crystal & space group & method & result \\
\hline
Al4 Cu1 Ru1 & P3m1, No. 156 & r2SCAN & cell volume V 87.72 Å³; number of atoms in the cell 6 \\
Cd1 F6 Rb2 & Fm-3m, No. 225 & MS-PBEl & cell volume (36 atoms) 733.9 Å³ \\
Al3 Co1 Ta2 & R-3m, No. 166 & TM & unit cell volume (hexagonal axes) 259.3 Å³; number of formula units Z 3; volume per atom 14.40 Å³ \\
Ge1 La4 Si3 & Pmm2, No. 25 & PBEsol & unit cell volume 200.5 Å³; number of formula units Z 1 \\